| compound | space group | theory | remark | result |
|---|---|---|---|---|
| bismuth telluride (Bi$_{2}$Te$_{3}$) | R$\bar{3}$m, #166 | GGA-PBE | - | volume of the unit cell (hexagonal axes, 15 atoms) 553.6 Å³ |
| Sc6S2Se2Te5 | C2/m | rev-vdW-DF2 | - | cell volume (30 atoms) 805.1 Å³ |
| Ni$_{4}$BP | P4/mmm, #123 | r²SCAN | - | conventional cell volume 63.00 Å³; number of formula units Z 1 |
| Mo$_{2}$ZrVSe$_{8}$ | P$\bar{3}$m1, #164 | rVV10 | - | cell volume (Z = 1) 265.6 Å³; volume per atom 22.14 Å³ |
| RbSr$_{3}$ZnPAs$_{2}$ | Pmm2, #25 | GGA-PBEsol | - | unit cell volume (Z = 1) 276.3 Å³ |
| NaAgCdSe2 | P3m1 | GGA-PBEsol | - | cell volume 117.4 Å³; number of atoms in the cell 5 |
| Ru$_{2}$Pt$_{2}$PdMn$_{2}$Ni | C2/m, #12 | r²SCAN+rVV10 | doubtful | cell volume 218.8 Å³; number of formula units Z 2 |
| CaZnIn | P6$_{3}$/mmc, #194 | r²SCAN | - | conventional cell volume (Z = 2) 142.8 Å³ |
| B$_{5}$P$_{2}$AsSb$_{2}$ | P1, #1 | PET-MAD-S 1.6 (machine-learned potential) | - | unit cell volume 143.4 Å³; number of formula units Z 1; volume per atom 14.34 Å³ |
| Sc$_{3}$TiN$_{4}$ | Pm$\bar{3}$m, #221 | GGA-PBE | - | cell volume (8 atoms) 87.71 Å³ |
| K$_{2}$CuMnCl$_{6}$ | Pbam, #55 | r²SCAN+rVV10 | - | volume of the unit cell 459.4 Å³; number of formula units Z 2 |
| NiAs-type titanium monoselenide | P6$_{3}$/mmc, #194 | GGA-PBEsol | - | conventional cell volume 65.94 Å³; number of formula units Z 2 |
| AgAl4 | I4/m | EAM (force field) | - | cell volume V (Z = 2) 166.9 Å³ |
| InAlP$_{2}$S$_{8}$ | P222, #16 | r²SCAN+rVV10 | - | cell volume 324.6 Å³; number of formula units Z 1 |
| AgTiGe | P$\bar{6}$2m, #189 | GGA-PBE | - | cell volume V (Z = 3) 153.4 Å³ |
| MgCd$_{4}$STe$_{4}$ | I$\bar{4}$m2, #119 | SevenNet-l3i5 (machine-learned potential) | - | cell volume 675.0 Å³; number of atoms in the cell 20 |
| Li$_{4}$Cl$_{3}$Br | Pm$\bar{3}$m, #221 | r²SCAN+D3(BJ) | - | cell volume V 137.6 Å³; number of atoms in the cell 8 |
| Pd$_{2}$AuSn | Fm$\bar{3}$m, #225 | vdW-DF3-opt2 | - | unit cell volume (16 atoms) 269.2 Å³; volume per atom 16.83 Å³ |
| Zr$_{4}$Ni$_{4}$Si$_{3}$Ge | Pm, #6 | GGA-PBEsol | - | unit-cell volume 176.9 Å³; number of atoms in the cell 12; volume per atom 14.75 Å³ |
| B1-molybdenum mononitride | - | rev-vdW-DF2 | - | unit-cell volume 80.81 Å³; number of formula units Z 4 |
| spinel hafnium(IV) nitride | - | MACE-MPA-0 (machine-learned potential) | - | cell volume 735.0 Å³; number of atoms in the cell 56; volume per atom 13.12 Å³ |
| TaMoSe$_{2}$Te$_{2}$ | P$\bar{6}$m2, #187 | PBE+D3(BJ) | - | conventional cell volume (Z = 1) 134.3 Å³ |
| Ti$_{2}$Au$_{2}$C | R$\bar{3}$m, #166 | GGA-PBEsol | - | unit cell volume (hexagonal axes, 15 atoms) 214.2 Å³; volume per atom 14.28 Å³ |
| SmFeSi | P4/nmm, #129 | r²SCAN | - | cell volume (6 atoms) 114.1 Å³ |
| Ge$_{3}$Sn | P3m1, #156 | PBE+D3(BJ) | - | conventional cell volume 210.3 Å³; number of formula units Z 2; volume per atom 26.29 Å³ |
| SrHOCl | P63mc | HSE06 | - | unit cell volume 150.1 Å³; number of atoms in the cell 8 |
| Ba$_{2}$NCl | R$\bar{3}$m, #166 | GGA-PBE | - | unit cell volume (hexagonal axes, 12 atoms) 342.1 Å³ |
| Nb2Ag | I4/mmm | GGA-PBEsol | - | conventional cell volume 103.2 Å³; number of formula units Z 2 |
| IrCoAl$_{2}$ | P4/mmm, #123 | GGA-PBEsol | - | conventional cell volume 49.45 Å³; number of formula units Z 1; volume per atom 12.36 Å³ |
| 2H-CuAlO2 | P63/mmc | GGA-PBE | - | conventional cell volume 82.77 Å³; number of atoms in the cell 8 |
| Ge$_{4}$O$_{2}$SBr$_{2}$ | C2/m, #12 | GGA-PBEsol | - | volume of the conventional unit cell (Z = 2) 357.9 Å³ |
| CuNa2SbI6 | P4/m | GGA-PBEsol | - | volume of the conventional unit cell (10 atoms) 354.1 Å³ |